HSE06 hybrid DFT run on tetragonal BaO3Ti (P4mm), Ru(Ba) (remark: further charges may be stable; By its imaginary polar vibration the perfect crystal would distort at 0 K, and these numbers are for the undistorted form) finished: (-/0) acceptor level above the valence band = 2.93 eV, (-/0) acceptor level below the conduction band = 0.42 eV
r2SCAN with HSE06 band edges run on Sr4AlNbO8 (strontium aluminum niobium oxide) (P2_1/c), V(Nb) (remark: further charges may be stable) finished: (-/0) acceptor level above the valence band = 1.25 eV, (-/0) acceptor level below the conduction band = 3.35 eV, (5-/-) transition level above the valence band = 2.32 eV, (5-/-) transition level below the conduction band = 2.29 eV